Calculated properties

r2SCAN predicts that RhGe2 in Fm-3m (on the lattice of RhSn2) has an average nearest-neighbor distance of 2.748 Å and an average Ge-site bond length (4 nearest neighbors) of 2.748 Å.
r2SCAN predicts that LuPdSn in P-62m has a DOS at the Fermi level of 0.38 per eV per atom.
HSE06 predicts that MgIn4ON4 in Pmc2_1 has a calculated smallest direct band-gap energy Eg,dir of 0.92 eV and a calculated Eg (with SOC) of 0.92 eV.
r2SCAN+U predicts that dibarium ferrite (Ba2Fe2O5) in Imma has a me* of 2.00 m₀.
r2SCAN predicts that the Be_B-C_N associate in h-boron nitride in P6_3/mmc has a minimum energy found with respect to the nearest pair for charge -2 and defect–defect distance 2.89 Å of -0.88 eV and a minimum energy found with respect to the nearest pair for charge -2 and defect–defect distance 3.33 Å of -1.21 eV.
PET-OMat-S (machine-learned potential) gives YScRuAg in P4mm a formation energy of -0.43 eV atom⁻¹.
r2SCAN+rVV10 predicts that Si2Te3 in P-31m (at 600 K) has a median group velocity of heat-carrying phonons along the direction of highest thermal conductivity of 1.7 km/s and a κ-weighted median phonon lifetime for transport along the most conductive direction of 8.7 ps.
r2SCAN + SOC predicts that wurtzite indium(III) arsenide in P6_3mc (remark: The undoped crystal's own electrons and holes change the coefficient by 10 μV/K or more up to 10¹⁸ per cm³ at 300 K, up to 10¹⁹ at 600 K and up to 10¹⁹ at 900 K, and the second set's often at heavier doping and lower temperature too. Those values, of which some even have their sign reversed, hang on the gap, and on giving electrons and holes the same relaxation time. r2SCAN usually makes a gap too narrow. HSE06 gives these bands a gap of 0.36 eV) has an electrical conductivity per relaxation time σ/τ of the undoped material at 300 K of 0.089 ×10¹⁸ per Ω m s, an electrical conductivity per relaxation time σ/τ of the undoped material at 600 K of 0.55 ×10¹⁸ per Ω m s and an electrical conductivity per relaxation time σ/τ of the undoped material at 900 K of 1.3 ×10¹⁸ per Ω m s.